Calculated properties

Crystal  Space group  Method  Remark  Result
tetragonal BaFe2PAs  I4mm  DFT-PBEsol  -  volume of the unit cell 179.7 Å³; number of atoms in the cell 10
orthorhombic Co2TeO6  P21212  r2SCAN+U  -  unit-cell volume 181.1 Å³; number of formula units Z 2
triclinic CuSc3O6  P-1  DFT-r2SCAN  -  unit-cell volume (Z = 1) 108.0 Å³; volume per atom 10.80 Å³
hexagonal YNi6B4  P-6m2  DFT-r2SCAN  -  cell volume V 106.9 Å³; number of formula units Z 1
trigonal Mo2ZrN3  P-3m1  MACE-MPA-0 (machine-learned potential)  -  unit cell volume 131.4 Å³; number of formula units Z 2; volume per atom 10.95 Å³
CdO  I4/m  DFT-PBEsol  -  volume of the conventional unit cell (Z = 8) 305.4 Å³; volume per atom 19.09 Å³
rhombohedral Cu5Ge2  R-3m  DFT-r2SCAN  -  unit cell volume (hexagonal axes) 284.3 Å³; number of formula units Z 3; volume per atom 13.54 Å³
orthorhombic NbO(PO4) (niobyl phosphate)  Cmc21  DFT-r2SCAN  -  unit cell volume 416.1 Å³; number of formula units Z 4
rhombohedral Ba2PbB6O12  R-3  DFT-r2SCAN  -  cell volume V (hexagonal axes) 844.8 Å³; number of formula units Z 3; volume per atom 13.41 Å³
rhombohedral KIn2Cu3P2  R-3m  PET-OMAD-S (machine-learned potential)  -  unit-cell volume (hexagonal axes) 464.3 Å³; number of formula units Z 3
orthorhombic YHfZr7Al3  Cmmm  DFT-r2SCAN  -  volume of the conventional unit cell (48 atoms) 1030 Å³
YZr4O9  P1  PET-OMat-S (machine-learned potential)  -  unit cell volume (14 atoms) 173.9 Å³; volume per atom 12.42 Å³
Sr2AlRu2VO10  C2  DFT-r2SCAN  -  unit cell volume (Z = 2) 412.2 Å³; volume per atom 12.88 Å³
manganochromite (manganese chromite)  -  DFT-PBEsol  not the ground state  cell volume 592.6 Å³; number of formula units Z 8
cubic In4Ge4O13F  F-43m  r2SCAN+rVV10  -  volume of the conventional unit cell 942.5 Å³; number of atoms in the cell 88
orthorhombic Li2ZnB2O5  Pna21  DFT-HSE06  -  cell volume (Z = 4) 316.8 Å³; volume per atom 7.920 Å³